Calculated properties

compound, symmetry, system, theory, remark, result
monoclinic Cr1 Na3 O8 P2, "C2/m, monoclinic", -, r2SCAN+U, -, rigidity modulus 53.3 GPa; Young's modulus 134 GPa; Poisson ratio (ν) 0.26; crystallographic density D_x 3.32 g/cm^3; bulk modulus B 90.3 GPa; Ranganathan–Ostoja-Starzewski anisotropy index 0.99
orthorhombic Mo1 Ru3 (010) surface, "Pmmn, orthorhombic", "outermost layer 2 Ru, subsurface MoRu", r2SCAN, -, WF 4.45 eV
orthorhombic Nb1 Ru1 Ta1, "Fmm2, orthorhombic", -, PBEsol, -, "Hill shear modulus 66.48 GPa; Young's modulus E in the Hill approximation 182.8 GPa; ΔH_mix relative to Ta2Ru (I4/mmm) and Nb2Ru (I4/mmm) -2.261 meV per atom; Poisson's ratio from the Hill-averaged bulk and shear moduli 0.375; polycrystalline longitudinal elastic wave velocity v_l 5.088 km/s; speed of sound (shear waves, polycrystal) 2.278 km/s"
Ti5Si3 on an AlP (001) substrate, -, -, r2SCAN with HSE06 band edges, this method failed a lab check: a barrier's change between two contacts on one III–V crystal; this method failed a lab check: a barrier's change between two nitrides or other such compounds on Si or Ge, barrier height Φ_Bn 0.55 eV; barrier height Φ_Bp 1.71 eV
orthorhombic Ir1 Mg2 O8 Pt1, "Cmmm, orthorhombic", -, r2SCAN, -, compression modulus 158 GPa
tetragonal Al1 Pd2 Ti1, "P4/mmm, tetragonal", -, r2SCAN, -, "bare plasma frequency ω_pl 4.75 eV; v_F,rms 5.16 ×10⁵ m/s; bulk resistivity × electron mean free path 11.9 ×10⁻¹⁶ Ω m²; minimum plasma frequency 4.48 eV; ħω_p (max) 4.88 eV; resistivity × MFP along the best axis 10.6 ×10⁻¹⁶ Ω m²"
monoclinic Ba1 O6 Sr2 Zn3, "C2, monoclinic", under 6 GPa pressure, PBEsol, without LO-TO splitting, maximum zone-center phonon frequency (no LO-TO splitting) 681 cm-1
LiCuO, I41/acd, -, r2SCAN, -, dimensionless Fröhlich parameter α (electrons) 0.76; E_b of the large electron polaron 50.3 meV; Fröhlich polaron mass for electrons 0.756 m0; Fröhlich coupling constant for holes 1.99; Fröhlich polaron binding energy for holes 134.3 meV